{"compound": "vanadium manganese nickel phosphide VMn2NiP2", "space_group": "Pmc21, orthorhombic", "method": "r²SCAN", "cell volume V [Å³]": 146.6, "number of atoms in the cell": 12}
{"compound": "K3La3S3TeSe2", "space_group": "Cm", "method": "N12", "conventional cell volume (Z = 2) [Å³]": 743.5}